Computed values

* Au3K2RbAs2 (space group R-3m): r²SCAN+rVV10 total magnetic moment 0.00 μB per formula unit
* normal spinel SnMg2O4: r²SCAN+U total magnetic moment 0.00 μB per formula unit
* Ru2YbP2 (space group I4/mmm): r2SCAN total magnetic moment 0.00 μB per formula unit
* BiNi6Cr (space group P4/mmm): r2SCAN (remark: doubtful; another spin order may be lower) total magnetic moment 5.19 μB per formula unit